First-principles data

Within DFT-r2SCAN, Ti3TaNb (C2/m) is found to have a Ti 3d partial density of states at the Fermi level per eV per Ti atom of 1.16, a Ta 5d partial density of states at the Fermi level per eV per Ta atom of 0.83 and a Nb 4d partial density of states at the Fermi level per eV per Nb atom of 0.84.